First-principles data

V6RuRh (Cmmm) / DFT (r2SCAN) / unscreened Drude plasma frequency ħω_p 4.55 eV / minimum unscreened ħω_p over polarizations 4.41 eV / lowest plasmon energy ħω_pl 10.53 eV / −ε′/ε″ (633 nm) 0.35 / solar absorptance αs (opaque) 33 % / VLT (10 nm film) 15 %
YCu5Au7 (Imm2) / DFT (r2SCAN) / unscreened Drude plasma frequency ħω_p 4.99 eV / minimum unscreened ħω_p over polarizations 4.41 eV / −ε′/ε″ (633 nm) 1.0 / solar absorptance αs (opaque) 28 % / VLT (10 nm film) 35 % / spectral width of the hyperbolic regime 0.00 eV
Zr4AuGa3 (Pmm2) / DFT (r2SCAN) / unscreened Drude plasma frequency ħω_p 3.38 eV / minimum unscreened ħω_p over polarizations 1.98 eV / lowest plasmon energy ħω_pl 15.31 eV / −ε′/ε″ (633 nm) 0.01 / solar absorptance αs (opaque) 47 % / VLT (10 nm film) 35 %
Sr2AgAu3Ge4 (P-4m2) / DFT (r2SCAN) / unscreened Drude plasma frequency ħω_p 4.93 eV / minimum unscreened ħω_p over polarizations 4.23 eV / lowest plasmon energy ħω_pl 12.80 eV / −ε′/ε″ (633 nm) 0.71 / solar absorptance αs (opaque) 37 % / VLT (10 nm film) 44 %